Computed values

| Compound | Symmetry | Case | Functional | Remark | Result |
|---|---|---|---|---|---|
| hexagonal Ag2BaPd3 | P6/mmm, #191 | - | DFT (r2SCAN) | - | Bader partial charge averaged over Ba sites 1.34 e; Bader partial charge averaged over Pd sites -0.38 e; Bader partial charge averaged over Ag sites -0.09 e |
| C15 Fe2Gd(110) slab | - | half a plane of Fe termination above GdFe | DFT (r2SCAN) | - | Fe surface-atom displacement along the outward normal, referenced to the slab center -0.24 Å |
| triclinic Ge3Si13 | P1, #1 | Ge vacancy (V_{Ge}), site at 0.5 0.82 0.06, multiplicity 1, Wyckoff letter a | hybrid DFT (HSE06) | further charges may be stable | donor level (+1/0) above Ev 0.21 eV; donor level (+1/0) below Ec 0.89 eV; acceptor level (0/-1) above Ev 0.72 eV; acceptor level (0/-1) below Ec 0.38 eV; double acceptor level (-1/-2) above Ev 1.08 eV; double acceptor level (-1/-2) below Ec 0.02 eV |
| monoclinic GaSbO4 (gallium antimonate) | P21/c, #14 | temperature: 300 | DFT (r2SCAN) | - | phonon thermal conductivity κph in the direction where it is highest, from the Boltzmann equation with r2SCAN at 300 K 25.97 W/(m·K); average lattice thermal conductivity κL at 300 K without isotope scattering (Boltzmann transport equation, r2SCAN) 20.14 W/(m·K); proportion of heat-carrying phonon scattering due to four-phonon interactions in an r2SCAN BTE calculation at 300 K 4.6 %; thermal-conductivity-weighted median phonon mean free path at 300 K from r2SCAN BTE calculations 45.3 nm; κph,a (300 K, r2SCAN BTE) 18.64 W/(m·K); b-axis κl at T = 300 K obtained by solving the BTE with the r²SCAN functional 16.66 W/(m·K) |
| Mn(SO4)F | C2/c | - | r2SCAN+U | - | Bader partial charge averaged over Mn sites 2.03 e; Bader partial charge averaged over S sites 4.11 e; Bader partial charge averaged over O sites -1.36 e; Bader partial charge averaged over F sites -0.70 e |
| orthorhombic S4VW | Amm2, #38 | same cell size and shape as NbWS4 | PBEsol+DMFT | - | largest screened d-shell local moment in the paramagnetic phase 0.535 μB; largest instantaneous d-shell magnetic moment 1.827 μB; quasi-particle mass in units of the bare band mass 1.544 |
| hexagonal Ba2Hg3Tl3 | P-6m2, #187 | - | DFT (r2SCAN) | - | calculated Eg 0.00 eV |
| rhombohedral As2In5N3 | R-3m, #166 | - | DFT (r2SCAN) | - | cell volume per atom 16.5 Å³/atom |
| rhombohedral Al2GaInO6 | R-3, #148 | - | DFT (r2SCAN) | - | frequency of the lowest Γ-point optical mode (negative values denote imaginary frequencies) 124.4 cm-1; κl,avg (300 K) 9.354 W/(m·K); lattice thermal conductivity κ⊥ (normal to c) at 300 K 10.29 W/(m·K); lattice thermal conductivity in the c direction at 300 K 7.488 W/(m·K); direction-averaged lattice contribution to the thermal conductivity at 300 K with every element isotopically pure 9.372 W/(m·K) |
| LaYPt2Ga2 | P-3m1 | - | DFT (r2SCAN) | - | DOS at the Fermi level (SOC included) 0.64 per eV per atom |
| rhombohedral CdS3SeZn3 | R3m, #160 | - | DFT (PBEsol) | without LO-TO splitting | highest phonon wavenumber at q = 0 (without LO–TO splitting) 307 cm-1 |
| orthorhombic Ba2In2O5 (barium indate) | Ima2, #46 | - | DFT (r2SCAN) | - | temperature derivative of thermal pressure in the a direction at 300 K 3.5 MPa/K; thermal pressure coefficient along the b axis at 300 K 2.5 MPa/K; thermal pressure coefficient along the c axis at 300 K 3.0 MPa/K |
| BiMg2IrO8 | Cmmm | - | DFT (r2SCAN) | - | ρλ along the worst axis 151 ×10⁻¹⁶ Ω m² |
| ScNiPt2 | P4/mmm | - | DFT (r2SCAN) | - | L* 81; a* coordinate in CIELAB color space 1; CIELAB b* -2; colour coordinate C* (CIELAB) 2 |
| NaLi2Ni(CO3)(PO4) | P21 | - | r2SCAN+U | - | distance to the convex hull 34 meV per atom; density ρ 3.09 g/cc |
| InGa3AsPSb2 | I212121 | - | hybrid DFT (HSE06) | - | average distance between As and its 4 nearest neighbours 2.578 Å |
| MnFe6In5O18 | Pnnm | - | r2SCAN+U+rVV10 | - | net magnetization μ₀M with unconstrained spin directions 0.09 T; energy of the FM state above the lowest magnetic order (collinear or noncollinear) 198 meV per magnetic atom |
| stibnite antimony trisulfide | - | - | r2SCAN+rVV10 | - | energy separation between the two highest valence bands 0.00 eV |
| monoclinic CFeLi2NaO7P | P21, #4 | - | r2SCAN+U shifted to the HSE06 gap | - | refractive index n along [010] at λ = 589 nm 1.59; refractive index at 589 nm for light polarized at 36° to a 1.66; index of refraction at 589 nm for light polarized 30° from the c-axis 1.68 |
| cubic germanium (100) grown on hexagonal potassium phosphide (0001) | - | - | r2SCAN+rVV10 | - | ideal work of separation 1.20 J/m^2; shortest interfacial contact distance 2.38 Å; interface dipole potential 2.87 eV |
| FeTeSe | Pmn21 | - | DFT (r2SCAN) | - | N(EF) 0.29 per eV per atom |
| NiCuH | P4/mmm | - | DFT (r2SCAN) | - | calculated Eg 0.00 eV |
| tetragonal Ga4Ir5Mn | P4/mmm, #123 | - | DFT (r2SCAN) | - | electric field gradient (EFG) Vzz at manganese nuclei 1.79 ×10²¹ V/m²; EFG asymmetry parameter η at the Mn site 0.00; size of the Mn NMR quadrupolar coupling CQ 14.3 MHz; position of the highest-frequency peak in the manganese NQR spectrum 4.28 MHz |
| hexagonal niobium nitride (10-10) grown on perovskite gadolinium orthogallate (100) | - | - | r2SCAN+rVV10 | this method failed a lab check: work of separation | ideal work of separation 1.79 J/m^2 |